First-principles data

compound & symmetry & theory & remark & magnetic moment per formula unit [μB] \\
\hline
Sc4SnS8 & C2/m & r2SCAN meta-GGA & - & 0.00 \\
ScMoFeB2 & Cmmm & r2SCAN meta-GGA & the magnetic order is undecided & 1.64 \\
Na3LiBe2F8 & P-3m1 & r2SCAN meta-GGA & - & 0.00 \\
ScCo2 & Fd-3m & r2SCAN meta-GGA & - & 2.10 \\
MnTe2 & R-3m & r²SCAN+rVV10 & - & 3.16 \\
L10 MnNi & P4/mmm & DFT-LDA & - & 0.00 \\
alpha-lithium ferrophosphate & - & revPBE+D3 & D3 may have made this false; in its own antiferromagnetic order & 0.00 \\
Sb2Se3 (antimony(III) selenide) & P-3m1 & r²SCANh & - & 0.00 \\
Sc3AlO & P63/mmc & r2SCAN meta-GGA & - & 1.19 \\
Sr2BeN2 & C2/m & r2SCAN meta-GGA & - & 0.00 \\
MnCoPtAu & Pmmm & OFR2 & not the ground state; doubtful: the run may have ended in a false, metastable or unconverged electronic or spin state & 1.81 \\
BaMn2OSe2 & P4/mmm & r2SCAN meta-GGA & - & 0.00 \\
Y6RhSe5 & C2/m & r2SCAN meta-GGA & the magnetic order is undecided & 0.56 \\
Mo2AgTe4 & Fd-3m & DFT (PBEsol) & another spin order may be lower & 4.25 \\
RbLuW2O8 & P-3m1 & r²SCANh & - & 0.00 \\
K3LuCl6 & R-3 & DFT (PBE) & - & 0.00 \\